Simulation summary

formula & symmetry & method & remark & result \\
\hline
PtCo$_7$ & Fmm2 & DFT-LDA & - & magnetic moment per formula unit 11.40 μB \\
PtFe$_3$Hf$_4$ & Pmmm & WC & another spin order may be lower & net moment 1.64 μB/formula unit \\
ZnCu$_2$GeO$_4$ & C222 & HSE & - & total spin moment 0.00 μB per formula unit \\
Au$_8$GeS$_6$ & Pna2$_1$ & r²SCAN & - & magnetic moment 0.00 μB/formula unit \\
Tl2MgSnTe4 & I-42m & r²SCAN+rVV10 & - & magnetic moment per formula unit 0.00 μB \\
ZnAl2GeSb4 & I-42m & r²SCAN+rVV10 & - & total magnetic moment 0.00 μB per formula unit \\
AlLi$_5$Si$_2$O$_8$ & C2 & r²SCAN & - & net magnetic moment per f.u. 0.00 μ_B \\
GaAl(BO3)2 & R-3 & HSE & - & total spin moment 0.00 μB/formula unit \\
GaFe$_4$Mn & P3m1 & r²SCAN & - & total spin moment 12.41 μB per formula unit \\
YLiO$_2$ & R$\bar{3}$m & r²SCAN & - & magnetic moment 0.00 μB per formula unit \\
BiInP2S6 & P21 & HSE06+D3 & - & net moment 0.00 μB/formula unit \\
D024 Ni$_3$Ti & - & r²SCAN & - & magnetic moment 0.00 μB/formula unit \\
CdGdCsSe$_3$ & Cmcm & vdW-DF3-opt2 & in its own antiferromagnetic order & total magnetic moment 0.00 μB/formula unit \\
Co2PtNi & I4/mmm & LDA+SOC & another spin order may be lower & total spin moment per formula unit 4.32 μB \\
Lu2MgS4 & Fd-3m & HSEsol & - & total magnetic moment 0.00 μB per formula unit \\
LiNaK$_6$Si$_8$ & P2$_1$3 & HSE & - & magnetic moment 0.00 μB per formula unit \\
AgLa$_5$ & Cm & r²SCAN & - & net magnetic moment 0.03 μB per formula unit \\
Rb2NbClF6 & Fmm2 & HSE06+D3 & - & magnetic moment 0.00 μB per formula unit \\
Zn$_3$MgTe$_4$ & I$\bar{4}$2m & r²SCAN & - & total spin moment 0.00 μB/formula unit \\
Ac4SbTe7 & P-4m2 & r²SCAN+rVV10 & - & magnetic moment per formula unit 0.00 μB \\
IrCoFe$_2$ & Fm$\bar{3}$m & r²SCAN & - & magnetic moment 9.25 μB per formula unit \\
Al$_2$RuTi & Fm$\bar{3}$m & HISS & - & magnetic moment per formula unit 0.36 μB \\
Sr4Al6O12Se & I-43m & r²SCAN+rVV10 & - & net magnetic moment 0.00 μB per formula unit \\
OsNb$_2$B$_2$ & P4/mnc & GGA-PBE & - & net magnetic moment per f.u. 0.00 μ_B \\
V$_2$Ti & I4/mmm & GGA-PBEsol & - & M$_{tot}$ 0.00 μB per formula unit \\
VBaLiO$_4$ & P6$_3$ & r²SCAN & - & total spin moment per formula unit 0.00 μB \\
PtKAs & P2$_1$3 & r²SCAN+rVV10 & - & magnetic moment 0.00 μB per formula unit \\
Sn7Ge3O20 & P2/c & r²SCAN & - & magnetic moment 0.00 μB per formula unit \\
Tc$_2$O$_5$F$_4$ & P$\bar{1}$ & r²SCAN+rVV10 & - & net magnetic moment 0.00 μB/formula unit \\
CrNaCsO$_3$ & Cmcm & PBE+U & another spin order may be lower & net moment per formula unit 2.00 μB \\
Ni$_6$CoPd & P4/mmm & GGA-PBEsol & - & total magnetic moment per formula unit 5.89 μB \\
KLiN$_6$ & C2/m & r²SCAN & - & net moment 0.00 μB/formula unit \\